We ran r²SCAN on orthorhombic Ba2PdGe3 [Fmmm] and found that its wavelength of the reflectance dip is 660 nm and its reflectivity at the bottom of the spectral dip is 35 %. We ran r²SCAN on tetragonal BaRhPdAs2 [I-4m2] and found that its wavelength of the reflectance dip is 430 nm and its reflectivity at the bottom of the spectral dip is 29 %. When cubic BaSrPtAg [F-43m] is calculated with r²SCAN, the wavelength of the reflectance dip is 520 nm and the reflectivity at the bottom of the spectral dip is 45 %. We ran r²SCAN on orthorhombic Ca3Zn2In3 [Cmcm] and found that its wavelength of the reflectance dip is 420 nm and its reflectivity at the bottom of the spectral dip is 48 %. We ran r²SCAN on orthorhombic SnSiP3 [Pnma] and found that its wavelength of the reflectance dip is 520 nm and its reflectivity at the bottom of the spectral dip is 38 %. We ran r²SCAN on tetragonal Hf2Ru3Sn [P4/mmm] and found that its wavelength of the reflectance dip is 570 nm and its reflectivity at the bottom of the spectral dip is 46 %. We ran r²SCAN on TiRh8Sn2 [Immm] and found that its wavelength of the reflectance dip is 550 nm and its reflectivity at the bottom of the spectral dip is 62 %. When tetragonal Ga2GePo [I-42d] is calculated with r2SCAN+rVV10, the wavelength of the reflectance dip is 490 nm and the reflectivity at the bottom of the spectral dip is 40 %. We ran r²SCAN on tetragonal Hf3Ni2Ru [P4/mmm] and found that its wavelength of the reflectance dip is 440 nm and its reflectivity at the bottom of the spectral dip is 40 %. When tetragonal BaNiRuAs2 [I-4m2] is calculated with r²SCAN, the wavelength of the reflectance dip is 520 nm and the reflectivity at the bottom of the spectral dip is 35 %. We ran r²SCAN on tetragonal YSc2Ga4 [I4/mmm] and found that its wavelength of the reflectance dip is 400 nm and its reflectivity at the bottom of the spectral dip is 42 %. We ran r²SCAN on monoclinic MgZn3Al2 [C2/c] and found that its wavelength of the reflectance dip is 570 nm and its reflectivity at the bottom of the spectral dip is 78 %. When rhombohedral Hf4MnIr2 [R-3m] is calculated with r²SCAN, the wavelength of the reflectance dip is 720 nm and the reflectivity at the bottom of the spectral dip is 43 %. We ran r²SCAN on TiV2Ru [Immm] and found that its wavelength of the reflectance dip is 400 nm and its reflectivity at the bottom of the spectral dip is 58 %. We ran r²SCAN on Y5RhSe4 [I4/mmm] and found that its wavelength of the reflectance dip is 530 nm and its reflectivity at the bottom of the spectral dip is 19 %. We ran r²SCAN on Hf6NiBi2 [P-62m] and found that its wavelength of the reflectance dip is 400 nm and its reflectivity at the bottom of the spectral dip is 42 %. We ran r2SCAN+rVV10 on monoclinic TiTe3 [P21/m] and found that its wavelength of the reflectance dip is 630 nm and its reflectivity at the bottom of the spectral dip is 43 %. When hexagonal TiNi3 [P63/mmc] is calculated with r²SCAN, the wavelength of the reflectance dip is 670 nm and the reflectivity at the bottom of the spectral dip is 62 %. We ran r²SCAN on tetragonal WPd6Ga [P4/mmm] and found that its wavelength of the reflectance dip is 650 nm and its reflectivity at the bottom of the spectral dip is 60 %. We ran r2SCAN+rVV10 on Y4AuTe3 [Cmmm] and found that its wavelength of the reflectance dip is 410 nm and its reflectivity at the bottom of the spectral dip is 26 %. When CaMg2Sn2 [I4/mmm] is calculated with r²SCAN, the wavelength of the reflectance dip is 470 nm and the reflectivity at the bottom of the spectral dip is 49 %. We ran r²SCAN on La3Rh2 [R-3c] and found that its wavelength of the reflectance dip is 480 nm and its reflectivity at the bottom of the spectral dip is 46 %. When tetragonal MgZr2Pt2 [P4/mbm] is calculated with r²SCAN, the wavelength of the reflectance dip is 480 nm and the reflectivity at the bottom of the spectral dip is 47 %. When orthorhombic Sr2SiN2 [Cmce] is calculated with r²SCAN, the wavelength of the reflectance dip is 710 nm and the reflectivity at the bottom of the spectral dip is 16 %. When orthorhombic Y2ScIrGa3Ge2 [Amm2] is calculated with r²SCAN, the wavelength of the reflectance dip is 560 nm and the reflectivity at the bottom of the spectral dip is 49 %. When triclinic CuBrCl3 [P-1] is calculated with r2SCAN+rVV10, the wavelength of the reflectance dip is 520 nm and the reflectivity at the bottom of the spectral dip is 14 %. When orthorhombic VCuGaAl [Pmmm] is calculated with r²SCAN, the wavelength of the reflectance dip is 410 nm and the reflectivity at the bottom of the spectral dip is 41 %. We ran r²SCAN on orthorhombic Y3Mg2AgAu3 [Amm2] and found that its wavelength of the reflectance dip is 720 nm and its reflectivity at the bottom of the spectral dip is 57 %. When orthorhombic Sc4AuGaO [Cmcm] is calculated with r²SCAN, the wavelength of the reflectance dip is 440 nm and the reflectivity at the bottom of the spectral dip is 45 %. We ran r²SCAN on orthorhombic SrHgAl [Imm2] and found that its wavelength of the reflectance dip is 410 nm and its reflectivity at the bottom of the spectral dip is 48 %. We ran r²SCAN on tetragonal CaRhGe3 [I4mm] and found that its wavelength of the reflectance dip is 520 nm and its reflectivity at the bottom of the spectral dip is 45 %. We ran r²SCAN on tetragonal Mn3Ni [P4/mmm] and found that its wavelength of the reflectance dip is 620 nm and its reflectivity at the bottom of the spectral dip is 41 %.